{"formula": "hexagonal TaAs", "sg": "P-6m2", "xc": "DFT-LDA", "cell volume V (2 atoms) [Å³]": 33.39}
{"formula": "orthorhombic BaSrZrSnO6", "sg": "Pmmm", "xc": "rigid-ion Morse (force field)", "cell volume V (10 atoms) [Å³]": 141.7, "volume per atom [Å³]": 14.17}
{"formula": "cubic CuAg3Br4", "sg": "P-43m", "xc": "PET-OMat-S (machine-learned potential)", "cell volume V [Å³]": 232.8, "number of formula units Z": 1}
{"formula": "cubic Ta5Nb3", "sg": "Im-3m", "xc": "GGA-PBEsol", "cell volume V [Å³]": 281.6, "number of formula units Z": 2, "volume per atom [Å³]": 17.60}
{"formula": "orthorhombic PdPtGe2", "sg": "Pmn21", "xc": "DFT-LDA", "cell volume V (8 atoms) [Å³]": 126.4}
{"formula": "KFe3F9", "sg": "Amm2", "xc": "r2SCAN+U", "cell volume V [Å³]": 386.6, "number of atoms in the cell": 26}
{"formula": "ZnSb2", "sg": "Pna21", "xc": "r²SCAN", "cell volume V [Å³]": 374.0, "number of formula units Z": 4, "volume per atom [Å³]": 31.17}
{"formula": "rhombohedral BiSbSe3", "sg": "R3m", "xc": "PBEsol+D3", "cell volume V (hexagonal axes) [Å³]": 402.4, "number of formula units Z": 3}